DFT results

| Crystal | Symmetry | Theory | Energy above hull [meV/atom] | States at Fermi level [per eV per atom] | Unenhanced Sommerfeld coefficient [mJ/(mol K²)] | Density [g/cm³] | Net moment without 4f moments [μB per formula unit] |
|---|---|---|---|---|---|---|---|
| monoclinic Dy2CoGe2 | C2/m | r2SCAN meta-GGA | 10 | 0.47 | 5.50 | 8.96 | 0.00 |